First-principles data

With r2SCAN with HSE06 band edges, we obtain for a Ti-on-Bi antisite defect in α-bismuth tetratitanate (in the growth that favours it most) (remark: further charges may be stable) a formation energy (charge 0, Fermi level at VBM) of 2.60 eV and a formation energy (charge -1, Fermi level at VBM) of 6.21 eV.